Calculated properties

Calculations on RbBiZnTe3 (No. 63) with a fit to the RPA's screening (on r2SCAN's bands) yield a screening wavenumber of 1.12 Å⁻¹.